Simulation summary

Gd3Co3Ga in Cmcm; r2SCAN meta-GGA; ρ: 8.64 g cm⁻³; ΔE vs. competing phases: 52 meV/atom; atomisation energy per atom: 4.37 eV/atom; total DOS at the Fermi energy: 0.67 per eV per atom
V6WCr5 in Cmmm; r2SCAN meta-GGA; ρ: 7.99 g cm⁻³
HoP5 in P21/m; r2SCAN meta-GGA; ρ: 4.39 g cm⁻³
ordered Bi2Te2.5Se0.5 in R-3m; r2SCAN+rVV10; ρ: 7.58 g cm⁻³; ΔE vs. competing phases: -1 meV/atom; atomisation energy per atom: 2.85 eV/atom
PrPt5 in P6/mmm; r2SCAN+rVV10; ρ: 16.87 g cm⁻³; ΔE vs. competing phases: -63 meV/atom; total DOS at the Fermi energy: 0.66 per eV per atom
Sr2AgGa3 in P-6m2; r2SCAN meta-GGA; ρ: 5.257 g cm⁻³; mean nearest-neighbor separation: 2.852 Å; cell length a: 4.458 Å; unit-cell edge length c: 9.033 Å; average distance from the Ag site to its 3 nearest neighbors: 2.574 Å
Th2Al3Si in Pmm2; r2SCAN meta-GGA; ρ: 7.03 g cm⁻³; ΔE vs. competing phases: 6 meV/atom; atomisation energy per atom: 5.10 eV/atom; total DOS at the Fermi energy: 0.68 per eV per atom
La4CuAu2As8 in P1; r2SCAN meta-GGA; ρ: 7.59 g cm⁻³; ΔE vs. competing phases: 24 meV/atom; atomisation energy per atom: 4.29 eV/atom; total DOS at the Fermi energy: 0.37 per eV per atom
L12 PtCu3; r2SCAN meta-GGA; ρ: 12.81 g cm⁻³; ΔE vs. competing phases: -21 meV/atom; atomisation energy per atom: 4.50 eV/atom; total DOS at the Fermi energy: 0.39 per eV per atom
Ti3SbN3 in P4/mmm, spin-restricted; r2SCAN meta-GGA; ρ: 5.75 g cm⁻³; atomisation energy per atom: 5.96 eV/atom; total DOS at the Fermi energy: 0.296 per eV per atom
amorphous cobalt-titanium-phosphorus (66 at.% Co, 13 at.% Ti and 21 at.% P); r2SCAN meta-GGA (remark: a learned potential made the glass); mass density: 7.468 g cm⁻³; ⟨CN⟩: 11.99; bond length (mean): 2.527 Å; formation energy: -0.294 eV/atom
melt-quenched amorphous La14.9Si13.4Al9O62.7; a learned potential; mass density: 4.264 g cm⁻³; number density (ρN): 69.489 atoms/nm³; mean coordination of the cations: 5.337
CoPt2Pd3 in R32; DFT (PBEsol); ρ: 14.95 g cm⁻³; mean nearest-neighbor separation: 2.705 Å; cell length a: 4.694 Å; unit-cell edge length c: 13.42 Å; average distance from the Pt site to its 12 nearest neighbors: 2.721 Å
Sr7CaMnFe7O24 in R3m; r2SCAN+U; ρ: 5.45 g cm⁻³
Ba3Sr3ZnIn2 in P-62m; r2SCAN meta-GGA; ρ: 4.24 g cm⁻³
Cs2Mo3As3 in P-6m2; r2SCAN+rVV10; ρ: 5.81 g cm⁻³
Hf2Mo2C3 in C2/m; r2SCAN meta-GGA; ρ: 10.91 g cm⁻³; ΔE vs. competing phases: 43 meV/atom; atomisation energy per atom: 7.32 eV/atom; total DOS at the Fermi energy: 0.39 per eV per atom
Zr5GaBi in P-6; r2SCAN meta-GGA; ρ: 7.75 g cm⁻³; ΔE vs. competing phases: 44 meV/atom; atomisation energy per atom: 5.21 eV/atom; total DOS at the Fermi energy: 0.66 per eV per atom
perovskite BaSnO3; r2SCAN meta-GGA; ρ: 7.16 g cm⁻³; ΔE vs. competing phases: -36 meV/atom; atomisation energy per atom: 5.23 eV/atom; vs measured: density = 7.232 g/cm³ (perovskite type, X-ray cell volume)
V2GaN in P63/mmc; r2SCAN meta-GGA; ρ: 6.59 g cm⁻³; ΔE vs. competing phases: -6 meV/atom; atomisation energy per atom: 5.09 eV/atom; total DOS at the Fermi energy: 0.68 per eV per atom
Sr3W2O3N4 in Fmm2; rev-vdW-DF2; ρ: 7.29 g cm⁻³; ΔE vs. competing phases: 27 meV/atom
CaAg2HfO4 in C2/c; r2SCAN meta-GGA; ρ: 6.76 g cm⁻³; ΔE vs. competing phases: 15 meV/atom; atomisation energy per atom: 5.52 eV/atom
ordered MoGe0.125Si1.875 in P4mm; r2SCAN meta-GGA; ρ: 6.48 g cm⁻³; ΔE vs. competing phases: 10 meV/atom; atomisation energy per atom: 5.40 eV/atom; total DOS at the Fermi energy: 0.07 per eV per atom
GaAs in P42/mnm; r2SCAN+rVV10; ρ: 5.06 g cm⁻³; vs measured: GaAs (F-43m): density = 5.31 g/cm³ (crystalline)
melt-quenched amorphous germanium-antimony-tellurium-selenium (45 at.% Ge, 11 at.% Sb, 15 at.% Te and 29 at.% Se); r2SCAN+rVV10 (remark: a learned potential made the glass); mass density: 5.22 g cm⁻³
YCo2Ga2 in I4/mmm; r2SCAN meta-GGA; ρ: 7.05 g cm⁻³
Rb6SiH3I5 in P3m1; r2SCAN+rVV10; ρ: 3.33 g cm⁻³; ΔE vs. competing phases: 26 meV/atom; atomisation energy per atom: 2.80 eV/atom
LaAgTeS in R-3m; r2SCAN+rVV10; ρ: 6.09 g cm⁻³
Li8SrAl4 in I4/mmm; r2SCAN meta-GGA; ρ: 1.62 g cm⁻³; ΔE vs. competing phases: 20 meV/atom; atomisation energy per atom: 2.35 eV/atom; total DOS at the Fermi energy: 0.33 per eV per atom
melt-quenched amorphous Si23.5Al15.6O42N18.9; r2SCAN+rVV10 (remark: a learned potential made the glass); mass density: 2.85 g cm⁻³
BiMg2O2(AsO4) in Cmcm; r2SCAN meta-GGA; ρ: 5.44 g cm⁻³
MoNi3Pt4 in I4/mmm; r2SCAN meta-GGA; ρ: 16 g cm⁻³